Computed values

| compound | symmetry | functional | remark | ω_max(Γ) [cm^-1] |
|---|---|---|---|---|
| orthorhombic LaO2 | Amm2 | DFT-PBEsol | without LO-TO splitting | 853 |